Simulation summary

We ran DFT (r2SCAN) on the (10-11) surface of La3Ir2 in R-3 (ending in Ir over La and La) and found that its tensile surface stress averaged over directions is 0.2 N/m.
We ran DFT (r2SCAN) on the (100) monoclinic Sr6ScRu2O12 surface in C2/m (top layer half a layer of O, then O) and found that its tensile surface stress averaged over directions is -0.5 N/m.
When the (100) surface of La2HfVN5 in Cmc21 (ending in La2HfVN5 over La2HfVN5) is calculated with DFT (r2SCAN), the tensile surface stress averaged over directions is 0.1 N/m.
We ran DFT (r2SCAN) on the (10-10) surface of SmPdP in P63/mmc (ending in half a plane of Sm over PdP) and found that its tensile surface stress averaged over directions is -0.5 N/m.
When the (112) surface of Ni3P in Cmcm (ending in NiP over 2 Ni) is calculated with DFT (r2SCAN), the tensile surface stress averaged over directions is 2.5 N/m.
When the (100) tetragonal Nd2CdGe2 surface in P4/mbm (top layer half a layer of Cd, then Ge) is calculated with DFT (r2SCAN), the tensile surface stress averaged over directions is 0.3 N/m.
When the (10-10) surface of MgRhTeO6 in P-31c (ending in TeO2 (out of RhTeO4) over RhO2 (out of RhTeO4) and Mg2O4) is calculated with DFT (r2SCAN), the tensile surface stress averaged over directions is -0.2 N/m.
We ran r2SCAN+rVV10 on the (010) monoclinic SrLaBi2S6 surface in P21/c (top layer S, then S (out of BiS), Bi (out of BiS) and S) and found that its tensile surface stress averaged over directions is 0.5 N/m.
When the (0001) surface of CaBi2O6 in P-31m (ending in half a plane of Ca over 3 O) is calculated with DFT (r2SCAN), the tensile surface stress averaged over directions is -1.3 N/m.
When the (001) tetragonal YHfRu2 surface in P4/mmm (top layer half a layer of Y, then Ru) is calculated with DFT (r2SCAN), the tensile surface stress averaged over directions is 3.6 N/m.
When the (111) cubic YPd3S4 surface in Pm-3n (top layer half a layer of Y, then Pd3S4) is calculated with DFT (r2SCAN), the tensile surface stress averaged over directions is 1.4 N/m.
We ran DFT (r2SCAN) on the (0001) surface of K2PbCr2O8 in R-3m (ending in K over 3 O) and found that its tensile surface stress averaged over directions is 0.3 N/m.